Simulation summary

formula & functional & remark & out-of-plane ε_∞ of the film \\
\hline
perovskite YScO3(100)/single-layer WS2 interface & r²SCAN+rVV10 & this method missed its lab check & 4.43 \\